Computed values

At the r²SCAN+rVV10 level, Ba3CeS7 (space group Imm2) shows a total spin moment per formula unit of 0.00 μB.
At the DFT (r2SCAN) level, CsAu₂In₂ (space group C2/m) shows a magnetic moment per formula unit of 0.00 μB.
According to r²SCAN+rVV10, BaWS4 (space group I41/a) has a magnetic moment of 0.00 μB/formula unit.
According to r²SCAN+rVV10, Tl₂Cu₂SiS₄ (space group Ibam) has a total spin moment per formula unit of 0.00 μB.
At the DFT (r2SCAN) level, HfZr₅C₅ (space group C2/m) shows a magnetic moment of 0.00 μB/formula unit.
According to r²SCAN+rVV10, FrMnP (space group P4/nmm) has a magnetic moment of 0.00 μB per formula unit.
At the DFT (PBEsol) level, Fe₃Co₂PdNi₆ (space group Pmm2) (remark: another spin order may be lower) shows a total spin moment of 15.39 μB per formula unit.
At the r²SCAN+rVV10 level, Na₄CuPdF₈ (space group P-1) (remark: another spin order may be lower) shows a total magnetic moment of 1.00 μB/formula unit.
According to hybrid DFT (HSE06), low-pressure magnesium boron nitride has a magnetic moment of 0.00 μB per formula unit.
According to DFT (r2SCAN), cesium tin bromide (CsSnBr₃) (space group P-1) has a net moment m per formula unit of 0.00 Bohr magnetons.
At the DFT (r2SCAN) level, Fe₃CoPtNi (space group P4mm) (remark: another spin order may be lower) shows a total magnetic moment of 12.17 μB/formula unit.
According to DFT (r2SCAN), MnFe₂CoPt₂ (space group P4mm) (remark: another spin order may be lower) has a net magnetic moment of 11.66 μB/formula unit.
According to r²SCAN+rVV10, KLi₂BAs₂ (space group I4/mmm) has a net moment of 0.00 μB/formula unit.
At the DFT (r2SCAN) level, Mn2Fe3Al3 (space group Immm) shows a magnetic moment per formula unit of 0.00 μB.
According to r²SCAN+U, NaNiAsO₄ (space group R-3) has a total spin moment of 0.00 μB per formula unit.
At the DFT (r2SCAN) level, Fr₂AmF₇ (space group C2/c) shows a net moment per formula unit of 4.0 μB.
At the DFT (r2SCAN) level, Y₂NiAu (space group Amm2) shows a magnetic moment of 0.00 μB per formula unit.
At the r²SCAN+rVV10 level, perovskite YTiO₃ shows a net moment of 1.0 μB/formula unit.
According to DFT (r2SCAN), EuH (space group Fm-3m) has a net moment m per formula unit of 7.83 Bohr magnetons.
According to v2-sregTM, Ca2FeIr4Ge3 (space group P-4m2) (remark: other calculations of this phase find no net moment) has a total spin moment of 3.23 μB/formula unit.
According to DFT (r2SCAN), YIr₂O₆ (space group P-31m) has a total magnetic moment of 0.00 μB/formula unit.
According to DFT (PBEsol), Ag₂CoAu₉ (space group C2/m) (remark: another spin order may be lower) has a net magnetic moment of 1.80 μB per formula unit.
At the SCAN level, TaVO₄ (space group Pmn2₁) (remark: another spin order may be lower) shows a magnetic moment of 2.00 μB/formula unit.
At the r²SCAN+rVV10 level, Mn₂Ni (space group Pnma) shows a net moment of 0.00 μB/formula unit.